Simulation summary

optB86b-vdW predicts that MgAgSn (P63/mmc) has a conventional cell volume of 127.7 Å³ and a number of atoms in the cell of 6.